Crystal	Space group	Case	Functional	Remark	Result	measured
Ca3SbO6	R-3	neutral O vacancy, site 18f at 0.03 0.19 0.4, O-rich	r²SCAN	-	unrelaxed formation energy E_f 1.42 eV; net magnetic moment change Δμ -2 μB	-
HNa2PZn	P2_1/m, No. 11	-	r²SCAN	-	convex hull distance ΔE_hull 17 meV per atom; cohesive energy of the solid 2.30 eV/atom; mass density 2.81 g/cc	-
amorphous Mg57Si29Al14 oxide	-	-	a learned potential	-	ρ 2.782 g/cc; number density n 83.165 atoms/nm³; cation coordination number (average) 4.534	-
sodium trimetaphosphate (NaO3P)	-	-	r²SCAN shifted to the HSE06 gap	-	static refractive index n(0) 1.51; high-frequency dielectric constant ε∞ 2.27; refractive index at a wavelength of 589 nm 1.52; Δn(λ → ∞) 0.011; birefringence at 589 nm 0.012; Abbe number Vd 80	NaO3P (amorphous): refractive index = 1.485 (at 589 nm, metaphosphate glass)
F5NiZn	P2_1/c, No. 14	-	r²SCAN+U	-	electron mass in a direction 23° away from the perpendicular to the b–c plane 1.9 m₀; electron effective mass along the b axis 2.5 m₀	-
AlKS2	R-3m, No. 166	-	r²SCAN	-	reciprocal of the direction-averaged inverse hole effective mass 0.791 m₀	-
Na2O3Ti	C2/c, No. 15	-	r²SCAN	-	bulk modulus B 77 GPa	-
CaCd2O3	Imm2, No. 44	-	r²SCAN+rVV10	-	bulk modulus B 98 GPa	-
C24H16Mo3N4O9	C2, No. 5	-	r²SCAN+rVV10	-	convex hull distance ΔE_hull 193 meV per atom; cohesive energy of the solid 5.52 eV/atom; mass density 2.06 g/cc	-
LiTlPbO4	Imma	-	r²SCAN	-	6s orbital population per Tl atom (occupied states) 0.8; centroid of the occupied Tl 6s PDOS (E_VBM = 0) -4.96 eV; 6p orbital population per Tl atom (occupied states) 0.7; centroid of the occupied Tl 6p PDOS (E_VBM = 0) -2.58 eV; 6s orbital population per Pb atom (occupied states) 0.9; centroid of the occupied Pb 6s PDOS (E_VBM = 0) -6.61 eV	-
TlTaBr6	C2/c	-	r²SCAN+rVV10 shifted to the HSE06 gap	-	calculated onset energy in excess of the band gap Eg 0.18 eV; E_onset (direct absorption, α = 10/μm) 2.89 eV; absorption coefficient at 589 nm from direct transitions 0.00 per μm; ideal solar cell efficiency η (thickness L = 0.5 μm, direct absorption) 9.3 %	-
Mg3Ag2Zn9	Immm	-	r²SCAN	-	imaginary part of the dielectric constant due to interband transitions at 3 eV 9.7; imaginary part of the dielectric constant due to interband transitions at 5 eV 2.0	-
AlF6Np	Fm-3m, No. 225	-	r²SCAN+U	-	magnetization M 0.50 Bohr magnetons per atom	-
AlFe2Zr6	Immm, No. 71	-	r²SCAN	-	average Zr Bader charge 0.83 e; average Fe Bader charge -1.87 e; average Al Bader charge -1.23 e	-
Zn0.867Cr0.133Te	F-43m, No. 216	chemically disordered alloy	r²SCAN+rVV10	-	mean abs. μ_spin in Cr spheres 3.63 μB	-
Ti (0001) (P6_3/mmc) contact to Te2O5 (001) (P2_1)	-	-	r²SCAN+rVV10 with HSE06 band edges	this method failed a lab check: a barrier's change between two metals on one substrate	electron Schottky barrier 0.185 eV; hole Schottky barrier 3.15 eV	-